Ni2In3 on CdS(0001); DFT-r2SCAN; interface energy 0.41 J/m²
FeRhSi2 (space group P4/mmm), at the lattice parameters of FeCoSi2; MACE-MPA-0 (machine-learned potential); lowest optical phonon at the zone centre (negative if imaginary) 215.5 cm⁻¹